At the r2SCAN level, In₃Ga₂BP₆ (space group No. 156) shows a unit cell volume of 258.6 Å³ and a number of formula units Z of 1. At the PBEsol level, HfTa₂N₃ (space group No. 164) shows a unit cell volume (Z = 1) of 64.68 Å³. At the PBE level, Hg₃NF₃ (space group No. 221) shows a unit cell volume of 115.2 Å³, a number of formula units Z of 1 and a volume per atom of 16.46 Å³. At the optB88-vdW level, kesterite-type MgCu₂SnSe₄ shows a unit cell volume of 404.1 Å³ and a number of atoms in the cell of 16. According to SevenNet-l3i5 (machine-learned potential), YScFe4 (space group F-43m) has a unit cell volume of 363.8 Å³ and a number of atoms in the cell of 24. At the MS2 level, TaRh (space group P4/mmm) shows a unit cell volume of 30.90 Å³ and a number of formula units Z of 1. According to PBE, BiOF (space group R-3m) has a unit cell volume (hexagonal axes) of 592.6 Å³ and a number of formula units Z of 12. At the r2SCAN+rVV10 level, Mo₂CSi (space group No. 166) shows a unit cell volume (hexagonal axes) of 154.1 Å³ and a number of atoms in the cell of 12.